Formula  Symmetry  Case  Method  Remark  Result
orthorhombic Sr3SiO  Imma  holes  HSE06 + SOC  -  Seebeck coefficient at 900 K and a carrier concentration of 1e+18 cm⁻³ 224 μV/K; Seebeck coefficient at 900 K and a carrier concentration of 1e+19 cm⁻³ 370 μV/K; Seebeck coefficient at 900 K and a carrier concentration of 1e+20 cm⁻³ 201 μV/K; Seebeck coefficient at 900 K and a carrier concentration of 1e+21 cm⁻³ 74 μV/K
monoclinic lanthanum scandium chromium selenide (La2ScCrSe6)  P21/c  -  r2SCAN  -  K/G 2.02; longitudinal acoustic velocity 4.46 km/s; transverse acoustic velocity 2.44 km/s; average acoustic velocity 2.72 km/s; Debye temperature T_D 278 K; minimum phonon thermal conductivity 0.61 W/mK
triclinic ZnCrP2O7  P-1  -  r²SCAN+U shifted to the HSE06 gap  -  RI at 589 nm (34° from the c axis) 1.68; index of refraction at 589 nm along a principal axis tilted 39° from b 1.71; principal refractive index at 589 nm (37° from a) 1.73
orthorhombic calcium protactinium molybdenum oxide (CaPa2MoO8)  Cmmm  -  r2SCAN  -  conduction-band effective mass 3.60 mₑ
orthorhombic lithium dihydrogen arsenate (LiH2AsO4)  Pna21  -  r2SCAN  -  highest polar LO phonon frequency 2884 cm⁻¹
rhombohedral calcium mercury zinc sulfide (CaHg2Zn2S5)  R3m  -  MGGAC  -  harmonic mean of the directional hole effective masses 0.547 mₑ
TaCo5  C2/m  -  PBEsol  -  average volume per atom 11 Å^3/atom
monoclinic SrCuSbOSe2  P21/m  -  HSE06 + SOC  -  largest principal value of the undoped σ/τ tensor at 900 K 0.00081 ×10¹⁸ per Ω m s; undoped σ/τ along the second-best conducting axis at 900 K 0.00013 ×10¹⁸ per Ω m s; smallest eigenvalue of the σ/τ tensor at zero doping and 900 K 1.7e-05 ×10¹⁸ per Ω m s
orthorhombic Y-Co-Sn compound YCoSn2  Cmcm  -  r2SCAN  -  relative change in magnetic moment per unit volumetric strain, (dM/M)/(dV/V) 4.20; bulk modulus of elasticity 84.7 GPa
orthorhombic lithium calcium silicide (LiCaSi2)  Pnma  -  r2SCAN  -  R(450 nm) 37 %; R(550 nm) 37 %; R(633 nm) 32 %; R(650 nm) 32 %
trigonal rubidium sodium zinc phosphide (RbNaZn2P2)  P-3m1  -  r²SCAN with HSE06 band edges  -  p-type pinning level above the valence band edge -0.70 eV; E_C − E_F at the n-type dopability limit -0.15 eV
AgCu3Al2  Cmmm  -  EAM (force field)  doubtful: it relaxed to a cell whose proportions differ from the given one's by over 8%  average volume per atom 15 Å^3/atom
monoclinic cadmium neptunium chloride (CdNpCl6)  C2/m  -  r²SCAN+rVV10  -  interlayer spacing in the crystal 5.49 Å; minimum interlayer atom–atom distance 3.69 Å
cubic La-Pd compound LaPd7  Fm-3m  zirconium dopant on a lanthanum site, 1/4 substitution  PET-OMat-S (machine-learned potential)  -  substitution energy -0.2 eV
trigonal Bi4GeTe6S  P-3m1  holes  r²SCAN + SOC  The undoped crystal's own electrons and holes change the coefficient by 10 μV/K or more up to 10¹⁹ per cm³ at 300 K, up to 10²⁰ at 600 K and up to 10²⁰ at 900 K, and the second set's often at heavier doping and lower temperature too. Those values, of which some even have their sign reversed, hang on the gap, and on giving electrons and holes the same relaxation time. r2SCAN can close a real gap. HSE06 gives these bands a gap of 0.06 eV  Seebeck coefficient at 600 K and a carrier concentration of 1e+20 cm⁻³ 153 μV/K; Seebeck coefficient at 600 K and a carrier concentration of 1e+21 cm⁻³ 46 μV/K
tetragonal perovskite PbVO3  -  -  r²SCAN+U  -  magnetic moment 0.0 μB/atom
monoclinic Sr-Mg-Au compound Sr3Mg2Au4  C2/m  -  r2SCAN  metallic, and in good metals electrons carry most of the heat  K/G 2.76; longitudinal acoustic velocity 3.02 km/s; transverse acoustic velocity 1.49 km/s; average acoustic velocity 1.67 km/s; Debye temperature T_D 167 K; minimum phonon thermal conductivity 0.38 W/mK
monoclinic HfZrGe2O8  Pm  -  PBEsol  -  harmonic mean of the directional hole effective masses 2.189 mₑ
monoclinic rubidium thallium neptunium oxide (Rb2Tl3NpO6)  C2/m  -  r2SCAN  -  m_h* along b 0.78 mₑ; hole eff. mass (6° from ab-plane normal) 1.4 mₑ; valence-band hole effective mass at an angle of 6° to a 2.1 mₑ
cubic gold rhodium sulfide (AuRh2S4)  Fd-3m  -  r2SCAN  metallic, and in good metals electrons carry most of the heat  K/G 5.65; longitudinal acoustic velocity 4.63 km/s; transverse acoustic velocity 1.75 km/s; average acoustic velocity 1.99 km/s; Debye temperature T_D 226 K; minimum phonon thermal conductivity 0.66 W/mK
monoclinic C10H16BrCuN4Se2  C2/c  -  r²SCAN+rVV10 shifted to the HSE06 gap  -  direct optical absorption onset E_onset at 1 μm⁻¹ 4.21 eV; calculated blueshift of the absorption onset from the bandgap 0.00 eV; direct optical absorption onset E_onset at 10 μm⁻¹ 4.22 eV; direct optical absorption coefficient α at λ = 589 nm 0.00 per μm; limiting efficiency of a 0.5-micrometre-thick solar cell based on the direct absorption spectrum 0.0 %
LiAgPa2O6  R3  -  r2SCAN  -  density of states effective mass for electrons 2.4 mₑ; effective conduction band density of states (300 K) 9.5e+19 per cm³; gap to the next-higher conduction band 0.33 eV; effective hole mass 3.7 mₑ; hole DOS mass m_dh 11 mₑ; 300 K effective density of valence-band states N_V 9.3e+20 per cm³
orthorhombic Lu-Ni-Ga compound LuNiGa4  Cmcm  -  r2SCAN  -  absorptive part of the interband relative permittivity at 0.5 eV 69; absorptive part of the interband relative permittivity at 0.75 eV 55; absorptive part of the interband relative permittivity at 1 eV 38; absorptive part of the interband relative permittivity at 1.25 eV 33; absorptive part of the interband relative permittivity at 1.5 eV 35; absorptive part of the interband relative permittivity at 2 eV 29
monoclinic nickel zinc antimonide (Ni4ZnSb)  C2/m  -  r2SCAN  -  Ni 3d orbital occupancy per atom 9.0; nickel 3d band centre (filled states only, Fermi level at zero) -1.77 eV; Zn 3d orbital occupancy per atom 10; zinc 3d band centre (filled states only, Fermi level at zero) -7.63 eV; Sb 5s orbital occupancy per atom 1.6; antimony 5s band centre (filled states only, Fermi level at zero) -11.23 eV